First-principles data

At the r2SCAN level, MgNiCuIn (space group F4̄3m) shows a σ_abs/V for a small spherical nanoparticle in water at λ = 400–700 nm of 16 μm²/μm³ and a σ_abs/V for a small spherical nanoparticle in water at λ = 700–1350 nm of 8.5 μm²/μm³.

According to r2SCAN, CaCu₃Ti₄O₁₂ (space group Im3̄) has a magnetization M of 0.00 μB/atom.

According to r2SCAN, the (001) surface of SrAgSeF (space group P4/nmm) (ending in half a plane of Ag over Se, from the bulk band edges) has a conduction band minimum below the vacuum level of 3.88 eV.

According to HSE06, substitutional titanium on the tantalum site in BiTa₇O₁₉ (space group P6̄c2) (12l site at (0.03, 0.33, 0.16)) has a (+3/+2) thermodynamic transition level above the valence band edge of 0.60 eV and a (+3/+2) thermodynamic transition level below the conduction band edge of 3.82 eV.